First-principles data

monoclinic NaGaSe2S (Cm, #8); PET-OMAD-S (machine-learned potential); unit cell volume: 231.8 Å³; number of formula units Z: 2
monoclinic K2LiFeO4 (C2, #5); r²SCAN; unit cell volume: 232.6 Å³; number of atoms in the cell: 16
ZrNi2Al3 (P6/mmm); PBE; conventional cell volume (Z = 1): 89.34 Å³
FeNbBr6 (P-31m); PBE+U; volume of the unit cell (8 atoms): 299.8 Å³
cubic SrF2 (Fm-3m); PET-MAD-S 1.6 (machine-learned potential); cell volume V: 194.5 Å³; number of formula units Z: 4
monoclinic LiSrYMg3N4 (Pc, #7); PBE0; unit-cell volume (20 atoms): 263.2 Å³
orthorhombic Cs3Rb3ZnHg2Te3 (Imm2, #44); r²SCAN; cell volume (Z = 2): 1029 Å³
thortveitite-type manganese(II) pyrovanadate; PBEsol (remark: doubtful: it relaxed to a cell whose proportions differ from the given one's by over 8%); cell volume V (22 atoms): 264.5 Å³
cubic NbMo (Pm-3m, #221); PBEsol; unit cell volume (Z = 1): 32.54 Å³; volume per atom: 16.27 Å³
orthorhombic Sc2Al3N5 (Imm2, #44); MACE-MPA-0 (machine-learned potential); volume of the conventional unit cell: 243.3 Å³; number of atoms in the cell: 20
monoclinic Tl2Np2O7 (C2/m, #12); r²SCAN+U; unit cell volume: 389.6 Å³; number of formula units Z: 2
rhombohedral CsYTe2 (R-3m, #166); PBEsol; cell volume (hexagonal axes): 453.0 Å³; number of formula units Z: 3